We ran MACE-MPA-0 (machine-learned potential) on CrB-type yttrium monosilicide (Cmcm) and found that its unit cell volume is 173.8 Å³, its number of atoms in the cell is 8 and its volume per atom is 21.72 Å³. We ran PET-OMat-S+D3(BJ) (machine-learned potential) on tetragonal trizinc diphosphide and found that its conventional cell volume is 719.0 Å³ and its number of atoms in the cell is 40. We ran PBEsol on orthorhombic AgCuPdSn (Pmmm) and found that its volume of the unit cell (4 atoms) is 63.43 Å³. We ran r2SCAN on Ga3BNAs3 (Amm2) and found that its unit cell volume is 276.5 Å³ and its number of formula units Z is 2.